Calculated properties

Crystal & Space group & Theory & Volume of the conventional unit cell (80 atoms) [Å³] \\
\hline
Ca$_2$MnAsO$_6$ & #9 & DFT (r2SCAN) & 868.8 \\